DFT results

At the DFT (PBEsol) level, the manganese iron nitride MnFe3N4 in Amm2 shows a volume of the conventional unit cell (16 atoms) of 146.4 Å³.
At the r2SCAN+U level, the potassium cobalt vanadium chloride K2CoVCl6 in R-3 shows a volume of the conventional unit cell (hexagonal axes) of 711.9 Å³ and a number of atoms in the cell of 30.
At the DFT (PBEsol) level, Cs2RbHgF5 in Pmm2 shows a volume of the conventional unit cell (9 atoms) of 207.7 Å³.
At the PET-OMAD-S (machine-learned potential) level, Ga2NAs in Pmn21 shows a volume of the conventional unit cell of 129.4 Å³, a number of formula units Z of 2 and a volume per atom of 16.18 Å³.